| Formula | Symmetry | Case | Theory | K$_{0}$ [GPa] |
|---|---|---|---|---|
| rhombohedral IrKSe$_{2}$ | R$\bar{3}$m, rhombohedral | lattice parameters set to KIrS$_{2}$ values | DFT-r2SCAN | 115 |
| Ca3SeS2 | Immm | - | DFT-r2SCAN | 58 |